## Pr5Ru2O12 (No. 12)
r²SCAN+rVV10 results
remark: 4f moments left out
total magnetic moment per formula unit: 0.00 μB